Simulation summary

DFT (r2SCAN) gives CoFe₂Mn₃Ni₃ in No. 99 an epitaxial strain on MgAl₂O₄(001) (best simple symmetry-preserving lattice match) of 0.60 %.